Computed values

According to r2SCAN, Ag6 Ga12 In1 (space group R-3m, no. 166) has a field gradient Vzz (Ag) of 2.50 ×10²¹ V/m², a field gradient's asymmetry (Ag) of 0.58, a field gradient Vzz (In) of -8.63 ×10²¹ V/m², a field gradient's asymmetry (In) of 0.00, a quadrupole coupling size (In) of 161 MHz and a highest NQR line (In) of 26.9 MHz.
According to r2SCAN, Br6 Li2 Rb1 Sb1 (space group R-3, no. 148) (-1.6% (0001) biaxial strain) has a lowest optical phonon at the zone centre (negative if imaginary) of 39.86 cm⁻¹.
At the r2SCAN level, Ni3Si on top of GaN(0001) shows an interface energy of 1.92 J/m².
According to r²SCAN+rVV10, a-Ge31Se53Te16 (remark: a learned potential made the glass) has a mean Born charge (Ge) of 2.37 e, a mean Born charge (Se) of -1.31 e and a mean Born charge (Te) of -0.18 e.
At the r²SCAN+rVV10 level, Ga2 I3 Tl1 (space group I4/mmm, no. 139) shows a nearest neighbours (Ga–I) of 3.17 Å and a nearest neighbours (Tl–I) of 3.35 Å.
At the r2SCAN level, ordered Cd0.125Zn0.875Se (space group F-43m, no. 216) (remark: signs depend on the cell's orientation) shows an electrons' part of the Pockels coefficient (r41) of 2.35 pm/V.
According to r2SCAN, La4GeAsSe2 (space group P2/m) has a density of states within about 0.2 eV of the Fermi level of 0.277 states/eV per atom.
At the r2SCAN level, the ZrO2/largely disordered NiZr interface (remark: a learned potential made the glass; this method failed its lab check) shows an effective work function of 3.625 eV.
At the r2SCAN level, B1 Ga1 Ta2 (space group P63/mmc, no. 194) shows a mean Bader basin volume (Ta) of 14.2 Å³, a mean Bader basin volume (Ga) of 19.2 Å³ and a mean Bader basin volume (B) of 11.7 Å³.
According to r2SCAN, the 119Sn Mössbauer spectrum of Ni2 Sn1 Tm6 (space group Immm, no. 71) has a mean isomer shift against CaSnO3 or SnO2 of 1.77 mm/s.
At the PET-OMat-S (machine-learned potential) level, C1 Ge4 Si3 (space group Pm, no. 6) (-2.4% (100) biaxial strain) shows a lowest optical phonon at the zone centre (negative if imaginary) of 29.54 cm⁻¹.
According to r²SCAN+rVV10, As4 La5 Se1 (space group Immm, no. 71) has a field gradient Vzz (Se) of 1.48 ×10²¹ V/m² and a field gradient's asymmetry (Se) of 0.96.
According to r²SCAN+rVV10 and r²SCAN, Ge1 I2 (space group R-3m, no. 166) has a strongest infrared line of 63 cm-1, a strongest infrared line's intensity of 756 km/mol, a total infrared intensity of 803 km/mol and a highest polar longitudinal frequency of 188 cm-1.
At the PBEsol level, Al1 Cu1 Zr1 (space group P-62m, no. 189) shows a formation energy of -0.45 eV per atom.
At the r²SCAN+U level, TlCeCu2F8 (space group I422) shows an effective density of valence states at 300 K of 9.1e+20 per cm³, a distance to the next valence band of its spin of 1.76 eV and a distance to the valence top of the other spin of 1.86 eV.
At the r2SCAN level, C1 Cu1 N2 (space group Cmcm, no. 63) shows a bulk modulus of 56 GPa.